{"formula": "CdSO4·H2O", "sg": "P21/c", "xc": "r2SCAN", "vibrational contribution to the free energy at 50 K [meV per atom]": 137, "vibrational contribution to the free energy at 100 K [meV per atom]": 135, "vibrational contribution to the free energy at 200 K [meV per atom]": 126, "vibrational contribution to the free energy at 298 K [meV per atom]": 111, "vibrational contribution to the free energy at 600 K [meV per atom]": 39, "vibrational contribution to the free energy at 1000 K [meV per atom]": -104}
{"formula": "Na2Mg2FeH8", "sg": "Pbam", "xc": "r2SCAN", "vibrational contribution to the free energy at 50 K [meV per atom]": 136, "vibrational contribution to the free energy at 100 K [meV per atom]": 135, "vibrational contribution to the free energy at 200 K [meV per atom]": 129, "vibrational contribution to the free energy at 298 K [meV per atom]": 119, "vibrational contribution to the free energy at 600 K [meV per atom]": 61, "vibrational contribution to the free energy at 1000 K [meV per atom]": -61}
{"formula": "orthorhombic NiGe", "xc": "r2SCAN", "vibrational contribution to the free energy at 50 K [meV per atom]": 34, "vibrational contribution to the free energy at 100 K [meV per atom]": 32, "vibrational contribution to the free energy at 200 K [meV per atom]": 16, "vibrational contribution to the free energy at 298 K [meV per atom]": -11, "vibrational contribution to the free energy at 600 K [meV per atom]": -134, "vibrational contribution to the free energy at 1000 K [meV per atom]": -357}
{"formula": "V2S3", "sg": "P-1", "xc": "r2SCAN", "vibrational contribution to the free energy at 50 K [meV per atom]": 45, "vibrational contribution to the free energy at 100 K [meV per atom]": 43, "vibrational contribution to the free energy at 200 K [meV per atom]": 31, "vibrational contribution to the free energy at 298 K [meV per atom]": 10, "vibrational contribution to the free energy at 600 K [meV per atom]": -96, "vibrational contribution to the free energy at 1000 K [meV per atom]": -295}
{"formula": "MnAs2O4", "sg": "P42/mbc", "xc": "r²SCAN+U", "vibrational contribution to the free energy at 50 K [meV per atom]": 60, "vibrational contribution to the free energy at 100 K [meV per atom]": 58, "vibrational contribution to the free energy at 200 K [meV per atom]": 46, "vibrational contribution to the free energy at 298 K [meV per atom]": 26, "vibrational contribution to the free energy at 600 K [meV per atom]": -71, "vibrational contribution to the free energy at 1000 K [meV per atom]": -256}
{"formula": "YCuZrS4", "sg": "Imma", "xc": "r2SCAN", "vibrational contribution to the free energy at 50 K [meV per atom]": 36, "vibrational contribution to the free energy at 100 K [meV per atom]": 33, "vibrational contribution to the free energy at 200 K [meV per atom]": 17, "vibrational contribution to the free energy at 600 K [meV per atom]": -133, "vibrational contribution to the free energy at 1000 K [meV per atom]": -355}
{"formula": "GaSiS3", "sg": "P-31m", "xc": "r²SCAN+rVV10", "vibrational contribution to the free energy at 50 K [meV per atom]": 48, "vibrational contribution to the free energy at 100 K [meV per atom]": 46, "vibrational contribution to the free energy at 200 K [meV per atom]": 33, "vibrational contribution to the free energy at 298 K [meV per atom]": 11, "vibrational contribution to the free energy at 600 K [meV per atom]": -97, "vibrational contribution to the free energy at 1000 K [meV per atom]": -297}
{"formula": "Cs3Mo2Cl9", "sg": "P63/mmc", "xc": "r²SCAN+U+rVV10", "vibrational contribution to the free energy at 50 K [meV per atom]": 26, "vibrational contribution to the free energy at 100 K [meV per atom]": 20, "vibrational contribution to the free energy at 200 K [meV per atom]": -5, "vibrational contribution to the free energy at 298 K [meV per atom]": -41, "vibrational contribution to the free energy at 600 K [meV per atom]": -194, "vibrational contribution to the free energy at 1000 K [meV per atom]": -457}
{"formula": "Ba2SrCaO4", "sg": "P2/m", "xc": "r2SCAN", "vibrational contribution to the free energy at 50 K [meV per atom]": 36, "vibrational contribution to the free energy at 100 K [meV per atom]": 33, "vibrational contribution to the free energy at 200 K [meV per atom]": 16, "vibrational contribution to the free energy at 298 K [meV per atom]": -11, "vibrational contribution to the free energy at 600 K [meV per atom]": -136, "vibrational contribution to the free energy at 1000 K [meV per atom]": -361}
{"formula": "Rb2HgSnTe4", "sg": "I-42m", "xc": "r²SCAN+rVV10", "vibrational contribution to the free energy at 50 K [meV per atom]": 14, "vibrational contribution to the free energy at 100 K [meV per atom]": 4, "vibrational contribution to the free energy at 200 K [meV per atom]": -31, "vibrational contribution to the free energy at 298 K [meV per atom]": -78, "vibrational contribution to the free energy at 600 K [meV per atom]": -267, "vibrational contribution to the free energy at 1000 K [meV per atom]": -578}
{"formula": "Al(OH)2At·2H2O", "sg": "C2/c", "xc": "r²SCAN+rVV10", "vibrational contribution to the free energy at 50 K [meV per atom]": 185, "vibrational contribution to the free energy at 100 K [meV per atom]": 183, "vibrational contribution to the free energy at 200 K [meV per atom]": 174, "vibrational contribution to the free energy at 298 K [meV per atom]": 160, "vibrational contribution to the free energy at 600 K [meV per atom]": 91, "vibrational contribution to the free energy at 1000 K [meV per atom]": -43}
{"formula": "Cu2MgSnSe4", "sg": "P-42m", "xc": "r2SCAN", "vibrational contribution to the free energy at 50 K [meV per atom]": 27, "vibrational contribution to the free energy at 100 K [meV per atom]": 22, "vibrational contribution to the free energy at 200 K [meV per atom]": -1, "vibrational contribution to the free energy at 298 K [meV per atom]": -35, "vibrational contribution to the free energy at 600 K [meV per atom]": -182, "vibrational contribution to the free energy at 1000 K [meV per atom]": -437}